DFT results

When the point defect Sm_Cd in Cd1 Cl1 S2 Sb1 (Pnma) is calculated with r2SCAN with HSE06 band edges (remark: 4f levels left out), the transition level ε(+1/0) measured from the VBM is 2.40 eV and the transition level ε(+1/0) measured down from the CBM is 0.01 eV.
When Ba1 La1 S6 Sb2 (P2_1/c) is calculated with HSE06, the calculated band-gap energy is 1.75 eV.
We ran r²SCAN on Rh2 V1 Zn1 (Fm-3m) and found that its N(E_F) is 0.59 per eV per atom.
We ran r2SCAN with HSE06 band edges on the point defect N_O in edgarbaileyite (Hg6Si2O7) (4i site at (0.19, 0, 0.88)) and found that its number of unpaired electrons in the 0 charge state is 1 and its number of unpaired electrons in the -1 charge state is 0.00.
When Cr2 Cs3 I9 (P6_3/mmc) is calculated with HSE06, the calculated direct band gap is 1.86 eV and the calculated fundamental gap including spin–orbit effects is 1.64 eV.
We ran HSE06 on the (001) surface of CaFeOSe (Pnma) (ending in Ca over Se, from the bulk band edges) and found that its surface IP is 4.60 eV.
When RbLiZrF6 (P-31c) is calculated with r2SCAN shifted to the HSE06 gap, the static index of refraction (electronic only) is 1.41, the electronic contribution to the dielectric constant is 1.99, the index of refraction at 589 nm is 1.42, the optical birefringence (λ → ∞) is 0.006, the Δn at 589 nm is 0.006 and the ν_d is 86.
We ran r2SCAN+rVV10 on C12H40As2Mn3N8S8 (P-1) and found that its shear modulus of elasticity is 5.5 GPa, its Young's modulus is 14.7 GPa, its ν is 0.33, its calculated density is 1.90 g/cm^3, its bulk modulus of elasticity is 13.6 GPa and its universal anisotropy index (5G_V/G_R + K_V/K_R − 6) is 3.4.
We ran r2SCAN+U and HSE06 on Cl9 Rb1 W3 (P-3) and found that its centre of the most intense infrared absorption band is 263 cm⁻¹, its integrated intensity of the strongest infrared absorption band is 285 km/mol, its total integrated IR intensity is 1026 km/mol and its maximum polar LO phonon wavenumber is 327 cm⁻¹.
When S1 Si1 Y2 (I4_1/amd) is calculated with MACE-MPA-0 (machine-learned potential), the ΔH_f is -1.43 eV/atom.
We ran r²SCAN on BaCa5Mg2 (Immm) and found that its plasma energy is 1.82 eV, its square root of the mean-square Fermi velocity is 2.35 ×10⁵ m/s, its ρ·λ is 38.0 ×10⁻¹⁶ Ω m², its minimum plasma frequency is 1.60 eV, its max. plasma freq. is 2.10 eV and its product of resistivity and electron mean free path along the most favourable axis is 30.8 ×10⁻¹⁶ Ω m².
When CuO (P42/mmc) is calculated with r²SCAN, the pressure derivative of the highest mode frequency is 4.1 cm-1/GPa, the mode Grüneisen parameter of the highest-frequency phonon is 1.07, the min. Grüneisen γ (modes ≥ 50 cm-1) is -0.07 and the B_0 is 159 GPa.